{"formula": "TaNb3O6", "sg": "R-3", "xc": "DFT-HSE06", "unit cell volume (hexagonal axes) [Å³]": 813.0, "number of atoms in the cell": 60}
{"formula": "Na6WO8", "sg": "Fd-3m", "xc": "DFT-r2SCAN", "cell volume (120 atoms) [Å³]": 2036}